Calculated properties

Q: What does r²SCAN+rVV10 give for CsMn2AsS in P4/mmm?
A: The density is 4.69 g/cm³, the energy above competing phases is 12 meV/atom and the cohesive energy is 3.74 eV/atom.

Task: estimate the HSE06 result for rhombohedral RbNa(NO$_3$)$_2$ in R3m.
Answer: computed least direct gap 4.80 eV

Q: What does r2SCAN give for tetragonal Ca$_2$MnCuSi$_2$ in P-4m2?
A: The density is 3.52 g/cm³, the energy above competing phases is 17 meV/atom, the cohesive energy is 3.90 eV/atom and the states at Fermi level is 0.27 per eV per atom.

Q: What does PBEsol with the coupling to phonons give for tetragonal ThPt$_2$Be$_2$ in I4/mmm?
A: The Sommerfeld coefficient γ is 11.15 mJ/(mol K²).

Measurements on Mo5Si3 (I4/mcm) find a formation enthalpy of -67 kcal/mol (T1 tetragonal).
Task: estimate the r2SCAN result for tetragonal pentamolybdenum trisilicide.
Answer: formation energy -0.40 eV/atom

Q: What does r²SCAN+rVV10 give for K2AgVS4 in Fddd?
A: The computed least direct gap is 1.60 eV.

Task: estimate the r2SCAN result for BaY2MgO5 in Immm.
Answer: computed least direct gap 3.48 eV

Task: estimate the PET-OMat-S (machine-learned potential) result for CsCl-type VRu (+5.4% shear strain between [001] and [110]).
Answer: energy relative to the unstrained cell 11.53 meV/atom and shear stress 5.098 GPa

Task: estimate the r2SCAN result for TlCuSn4Te5 in I-4.
Answer: density 6.59 g/cm³, energy above competing phases 54 meV/atom and cohesive energy 2.96 eV/atom

Task: estimate the r2SCAN result for cubic KCaPd$_2$H$_6$ in Fm-3m.
Answer: volume 10.4 Å³/atom

Q: What does PBE+D3(BJ) give for trigonal InB$_3$N$_2$P$_2$ in P3m1?
A: The formation energy is -0.04 eV/atom.

Q: What does PBEsol give for rhombohedral NaMoO$_2$ in R-3m?
A: The elastic Debye temperature is 613.3 K.

Task: estimate the HSE06 result for tetragonal K$_4$Au$_2$O in I4/mmm.
Answer: net magnetic moment 0.00 μB/atom

Task: estimate the r2SCAN result for rhombohedral ScZn$_3$P$_3$ in R3m.
Answer: volume 18.2 Å³/atom

Q: What does anisotropic Eliashberg theory in PBEsol give for cubic NaPd$_2$Sb in Fm-3m?
A: The superconducting temperature by anisotropic Eliashberg theory is 1.9 K.

Q: What does PET-OMAD-S (machine-learned potential) give for trigonal SrMg$_2$Si$_2$ in P-3m1?
A: The elastic constant C44 is 22.56 GPa, the Poisson's ratio (Hill average) is 0.355, the longitudinal speed of sound in a polycrystal is 4.720 km/s, the transverse speed of sound in a polycrystal is 2.237 km/s and the elastic Debye temperature is 254.7 K.